compound & symmetry & method & result \\
\hline
SnRb2As2 & Ibam, orthorhombic & DFT (PBE) & cell volume 760.8 Å³; number of atoms in the cell 20 \\
Ti2Hf & C2/m, monoclinic & DFT (PBEsol) & cell volume (12 atoms) 220.4 Å³ \\
Al4CdSb4S & R3m, rhombohedral & WC & cell volume (hexagonal axes) 855.8 Å³; number of atoms in the cell 30 \\
VCuKN2 & P-4m2, tetragonal & LAK & cell volume 79.26 Å³; number of formula units Z 1; volume per atom 15.85 Å³ \\
AlInCu2Se4 & I-4, tetragonal & PET-OMAD-S (machine-learned potential) & cell volume 362.5 Å³; number of formula units Z 2 \\
In2Cu2NiAuZr2 & P-4m2, tetragonal & r²SCAN+rVV10 & cell volume 133.4 Å³; number of formula units Z 1; volume per atom 16.68 Å³ \\
ordered Ta0.5Nb0.5Cr2C2N & Imm2, orthorhombic & MACE-MPA-0 (machine-learned potential) & cell volume (24 atoms) 221.7 Å³ \\
InAu2Tm2 & P4/mbm, tetragonal & DFT (r2SCAN) & cell volume (20 atoms) 447.2 Å³ \\